Computed values

formula	space group	theory	result
PdCuAg	C2/m	DFT (r2SCAN)	E_hull 63 meV per atom; cohesive energy 3.66 eV atom⁻¹; total density of states (TDOS) at EF 0.29 per eV per atom; bare Sommerfeld coefficient 2.07 mJ/(mol K²); theoretical density 10.55 g/cc
Nb5Ni	Cmmm	DFT (r2SCAN)	E_hull 110 meV per atom; cohesive energy 6.11 eV atom⁻¹; total density of states (TDOS) at EF 0.80 per eV per atom; bare Sommerfeld coefficient 11.34 mJ/(mol K²); theoretical density 8.59 g/cc
Ca2PdSi3	Fmmm	DFT (r2SCAN)	E_hull 13 meV per atom; cohesive energy 4.43 eV atom⁻¹; total density of states (TDOS) at EF 0.34 per eV per atom; bare Sommerfeld coefficient 4.74 mJ/(mol K²); theoretical density 3.61 g/cc
Y3Al4	Immm	DFT (r2SCAN)	E_hull 26 meV per atom; cohesive energy 4.32 eV atom⁻¹; total density of states (TDOS) at EF 0.48 per eV per atom; bare Sommerfeld coefficient 7.98 mJ/(mol K²); theoretical density 3.85 g/cc
Y3TiAl8	R3m	DFT (r2SCAN)	E_hull 54 meV per atom; cohesive energy 4.31 eV atom⁻¹; total density of states (TDOS) at EF 0.41 per eV per atom; bare Sommerfeld coefficient 11.5 mJ/(mol K²); theoretical density 3.83 g/cc
RhGa12Al6	P-1	DFT (r2SCAN)	E_hull 106 meV per atom; cohesive energy 3.26 eV atom⁻¹; total density of states (TDOS) at EF 0.31 per eV per atom; bare Sommerfeld coefficient 13.9 mJ/(mol K²); theoretical density 5.43 g/cc
TiRhPdIn	F-43m	DFT (r2SCAN)	E_hull 49 meV per atom; cohesive energy 4.81 eV atom⁻¹; total density of states (TDOS) at EF 0.82 per eV per atom; bare Sommerfeld coefficient 7.72 mJ/(mol K²); theoretical density 9.66 g/cc
Rb2U2ZrS6	C2/m	r2SCAN+rVV10	E_hull 23 meV per atom; cohesive energy 5.26 eV atom⁻¹; total density of states (TDOS) at EF 0.13 per eV per atom; bare Sommerfeld coefficient 3.2 mJ/(mol K²); theoretical density 4.88 g/cc; energy of formation including the spin-orbit interaction -1.784 eV atom⁻¹
Ac2CoRhO6	P21/c	r2SCAN+U	E_hull 0.0 meV per atom; total density of states (TDOS) at EF 0.18 per eV per atom; bare Sommerfeld coefficient 4.2 mJ/(mol K²); theoretical density 9.14 g/cc; energy of formation including the spin-orbit interaction -2.514 eV atom⁻¹
antiperovskite Fe3CuN	-	DFT (r2SCAN)	E_hull 70 meV per atom; cohesive energy 4.54 eV atom⁻¹; total density of states (TDOS) at EF 0.63 per eV per atom; bare Sommerfeld coefficient 7.40 mJ/(mol K²); theoretical density 7.51 g/cc
ordered In0.5Al0.5S	I4/mcm	DFT (r2SCAN)	E_hull 0.0 meV per atom; cohesive energy 3.98 eV atom⁻¹; total density of states (TDOS) at EF 0.015 per eV per atom; bare Sommerfeld coefficient 0.08 mJ/(mol K²); theoretical density 3.75 g/cc
La6ScMg	P4/mmm	DFT (r2SCAN)	E_hull 40 meV per atom; cohesive energy 3.67 eV atom⁻¹; total density of states (TDOS) at EF 1.20 per eV per atom; bare Sommerfeld coefficient 22.64 mJ/(mol K²); theoretical density 5.42 g/cc
Bi3Te	Pmm2	r2SCAN+rVV10	E_hull 93 meV per atom; cohesive energy 2.56 eV atom⁻¹; total density of states (TDOS) at EF 0.73 per eV per atom; bare Sommerfeld coefficient 6.84 mJ/(mol K²); theoretical density 9.29 g/cc; energy of formation including the spin-orbit interaction -0.036 eV atom⁻¹
Y2Ru3Pt	R-3m	DFT (r2SCAN)	E_hull 43 meV per atom; cohesive energy 6.03 eV atom⁻¹; total density of states (TDOS) at EF 0.52 per eV per atom; bare Sommerfeld coefficient 7.32 mJ/(mol K²); theoretical density 10.48 g/cc; energy of formation including the spin-orbit interaction -0.562 eV atom⁻¹
Sc4ZrNi2Bi	I4/mcm	DFT (r2SCAN)	E_hull 50 meV per atom; cohesive energy 4.62 eV atom⁻¹; total density of states (TDOS) at EF 0.77 per eV per atom; bare Sommerfeld coefficient 14.56 mJ/(mol K²); theoretical density 6.04 g/cc; energy of formation including the spin-orbit interaction -0.437 eV atom⁻¹
Y4In5	P63/mcm	DFT (r2SCAN)	E_hull 87 meV per atom; cohesive energy 3.70 eV atom⁻¹; total density of states (TDOS) at EF 0.66 per eV per atom; bare Sommerfeld coefficient 14.04 mJ/(mol K²); theoretical density 6.45 g/cc